Computed values

Task: estimate the PBEsol result for Pb₂HfZrO₆ (space group P1).
Answer: unit cell volume (10 atoms) 142.3 Å³

Task: estimate the PBEsol result for HfTiW₂Si₄ (space group Pm).
Answer: unit cell volume 118.8 Å³, number of formula units Z 1 and volume per atom 14.86 Å³

Q: What does PET-OMAD-S (machine-learned potential) give for Au₂HfS₂Se (space group C2/m)?
A: The unit cell volume is 570.2 Å³ and the number of formula units Z is 4.

Q: What does r2SCAN give for LiGeBiSe₃ (space group Cm)?
A: The unit cell volume (Z = 8) is 1177 Å³.

Q: What does r2SCAN give for lead tetrafluoride (space group I4/mmm)?
A: The unit cell volume is 146.9 Å³ and the number of atoms in the cell is 10.

Task: estimate the r2SCAN result for Ba4Al3B3O13 (space group P-43n).
Answer: unit cell volume (46 atoms) 690.9 Å³

Task: estimate the r2SCAN result for lithium strontium orthosilicate (space group P3₁21).
Answer: unit cell volume (Z = 3) 271.2 Å³

Q: What does r2SCAN+SOC give for Ti2Mo2CN (space group Imm2)?
A: The unit cell volume (12 atoms) is 149.6 Å³.

Q: What does r2SCAN give for SrCa₂Cd₂As₂Se₂ (space group R3̄m)?
A: The unit cell volume (hexagonal axes, Z = 3) is 706.0 Å³.

Task: estimate the HSE06 result for PtZn₂ (space group P3̄m1).
Answer: unit cell volume (Z = 1) 45.01 Å³

Q: What does r2SCAN+rVV10 give for Ag₂SbF₈ (space group C2/m)?
A: The unit cell volume (22 atoms) is 311.3 Å³.

Task: estimate the r2SCAN result for YAgS₂ (space group P4̄2₁m).
Answer: unit cell volume 175.3 Å³ and number of formula units Z 2

Q: What does r2SCAN+D4 give for Li₂Ga₂SSe₃ (space group P3m1)?
A: The unit cell volume (8 atoms) is 159.8 Å³.

Task: estimate the PBE result for AgPtCu (space group P3m1).
Answer: unit cell volume 45.31 Å³, number of atoms in the cell 3 and volume per atom 15.10 Å³

Q: What does r2SCAN give for Na₂SnZrS₄ (space group P2/m)?
A: The unit cell volume is 175.9 Å³ and the number of atoms in the cell is 8.

Q: What does PET-OMat-S (machine-learned potential) give for MgMnO3 (space group I4/mcm)?
A: The unit cell volume (20 atoms) is 198.1 Å³.